compound; space group; system; method; result
SrPd(PO4)2; No. 15; -; r2SCAN meta-GGA; "mean on-site force constant Φ_ii of Sr 91 N/m; mean on-site force constant Φ_ii of Pd 622 N/m; mean on-site force constant Φ_ii of P 936 N/m; mean on-site force constant Φ_ii of O 342 N/m"
BaGa2TiO6; No. 15; -; r2SCAN shifted to the HSE06 gap; "photon energy at which the direct absorption coefficient reaches 1 μm⁻¹ 5.02 eV; theoretical onset energy in excess of the band gap E_g 0.24 eV; photon energy at which the direct absorption coefficient reaches 10 μm⁻¹ 5.82 eV; direct optical absorption coefficient α at λ = 589 nm 0.00 per μm; η_max of an ideal 0.5 μm thick solar cell (direct transitions only) 0.0 %"
Sc2HfN3; No. 164; -; HSE06 hybrid DFT; lowest q = 0 optical phonon frequency ν_opt (minus sign if imaginary) 144.3 cm-1
RbTl2GeS3; C2/m; -; r2SCAN+rVV10; "hole effective mass at 5° from the c* axis 0.72 m₀; hole effective mass along the b axis 3.1 m₀; m_h at 5° to [100] 6.4 m₀"
ZrTa2Ru; No. 71; -; r2SCAN meta-GGA; compression modulus 196 GPa
tetragonal terbium orthophosphate; -; -; r2SCANh; compression modulus 157 GPa
Ti6C2ON3; C2/m; -; r2SCAN meta-GGA; "L* (CIELAB colour) 73; a* value 12; b* (CIELAB color) 31; CIELAB chroma C* 33"
CdSn2S3; No. 139; -; DFT (PBEsol); volume per atom 22.6 Å³ per atom
Cs2GeI2Br2; No. 139; -; r2SCAN+rVV10; ΔH_f -1.33 eV per atom
BiZn2Mn2GaTe4; No. 44; -; r2SCAN+rVV10; theoretical electronic band gap 1.20 eV
TaNiP; No. 194; -; SCAN; D(E) averaged from about 0.2 eV below to about 0.2 eV above E_F 0.296 states/eV per atom
ordered ZrS0.25Se1.5Te0.25; No. 156; -; HSE06+D3(BJ); theoretical electronic band gap 0.00 eV
Y5In; No. 65; -; r2SCAN meta-GGA; "⟨V_Bader⟩(Y) 26.7 Å^3; ⟨V_Bader⟩(In) 45.5 Å^3"
SrLaAl3O7; Cmm2; -; G0W0@r2SCAN; theoretical electronic energy gap E_g in the G0W0 approximation 7.21 eV
(10-1)-oriented monoclinic lanthanum oxyorthosilicate surface; -; O termination above 2 O, from the bulk band edges; r2SCAN meta-GGA; surface ionization energy 6.22 eV
Ba4SrAu2O8; No. 139; -; r2SCAN + spin-orbit coupling; "conductivity-to-relaxation-time ratio (undoped, a direction, 900 K) 0.00055 ×10¹⁸ per Ω m s; c-axis electrical conductivity per relaxation time σ/τ of the undoped material at 900 K 0.00013 ×10¹⁸ per Ω m s"